{"formula": "SrZn2Sb2", "sg": "P-3m1", "xc": "Meep, on r2SCAN", "wire-grid extinction ratio at 365 nm [dB]": 42.9, "wire-grid transmittance at 365 nm [%]": 62}
{"formula": "Nb6SnBi", "sg": "Pm-3, no. 200", "xc": "Meep, on r2SCAN", "wire-grid extinction ratio at 365 nm [dB]": 36.0, "wire-grid transmittance at 365 nm [%]": 66}
{"formula": "Ca3Co4Ge4", "sg": "I-43m, no. 217", "xc": "Meep, on r2SCAN", "wire-grid extinction ratio at 365 nm [dB]": 23.6, "wire-grid transmittance at 365 nm [%]": 65}